First-principles data

Formula	Space group	Functional	Remark	Result
CaCrMnP2	I-4m2, No. 119	DFT-PBEsol	-	cell volume (10 atoms) 148.0 Å³
GaB5N4P2	Amm2, No. 38	GFN1-xTB (tight binding)	doubtful: it relaxed to a cell whose proportions differ from the given one's by over 8%	cell volume 289.0 Å³; number of formula units Z 2
CuAlSTe	I212121	DFT-PBEsol	-	cell volume (Z = 4) 355.0 Å³
Y2Ir3Zn	R-3m, No. 166	r2SCAN+SOC	-	cell volume (hexagonal axes, 18 atoms) 319.0 Å³
BaFe2TiO6	R3, No. 146	MACE-MPA-0 (machine-learned potential)	-	cell volume (hexagonal axes) 370.6 Å³; number of formula units Z 3
YMg11	I4_1/amd, No. 141	DFT-r2SCAN	-	cell volume 1144 Å³; number of formula units Z 4
ReO3-type WO3	-	AM05	-	cell volume 55.42 Å³; number of atoms in the cell 4
TaCrN2	P-6m2	DFT-PBEsol	-	cell volume 37.65 Å³; number of atoms in the cell 4; volume per atom 9.412 Å³